PbSi3C3Sn (R3m) by rev-vdW-DF2 -> cell volume (hexagonal axes) 365.2 Å³, number of atoms in the cell 24
SnPb2S2I2 (C2/m) by PBEsol -> unit-cell volume 459.4 Å³, number of formula units Z 2
BaPtBi (P63/mmc) by r2SCAN+rVV10 -> conventional cell volume 185.2 Å³, number of formula units Z 2
TbRhIn (P-62m) by r2SCAN -> unit cell volume (9 atoms) 190.3 Å³
CuSe (P63/mmc) by SevenNet-0 (machine-learned potential) -> unit cell volume 67.42 Å³, number of atoms in the cell 4
beta-Al2Te3 by r2SCAN+D4 -> unit cell volume (Z = 8) 1346 Å³
In3GaNAs3 (Pmm2) by PBEsol -> unit-cell volume 185.1 Å³, number of formula units Z 1
K2H2Se (C2/c) by HSE06 -> conventional cell volume 464.4 Å³, number of formula units Z 4
Sr2NiPt3Ga4 (P-4m2) by r2SCAN -> unit cell volume 193.1 Å³, number of atoms in the cell 10
PdZn3 (I4/mmm) by r2SCAN -> volume of the unit cell 111.0 Å³, number of atoms in the cell 8
TaW5 (P-3m1) by LAK -> cell volume V (Z = 1) 100.8 Å³
Ti3CrMn4 (P4/mmm) by r2SCAN -> volume of the conventional unit cell 110.3 Å³, number of atoms in the cell 8